Simulation summary

ensemble Monte Carlo (on r2SCAN's valleys corrected by HSE06) run on InGaS2 in R3m, bands: hse06, direction: fastest, kelvin: 300, field: 100, length: 50 finished: peak drift velocity vp of electrons = 1.11 10⁷ cm/s, field required for 90% of maximum electron velocity = 42 kV/cm, field E_peak of maximum electron drift velocity = 59 kV/cm, percentage fall in electron velocity from its maximum on doubling the field = 32 %, v_drift (electrons, F = 100 kV/cm) = 0.85 10⁷ cm/s, average energy per electron in an electric field of 100 kV/cm = 0.286 eV
ensemble Monte Carlo (on r2SCAN's valleys corrected by HSE06, with an input set by hand) run on PbGe5O12 in P-31m, bands: hse06, direction: fastest, kelvin: 300, field: 300, length: 50, alpha: 0.46 (remark: with an input chosen by hand, still rising where the simulation ends) finished: peak drift velocity vp of electrons = 2.84 10⁷ cm/s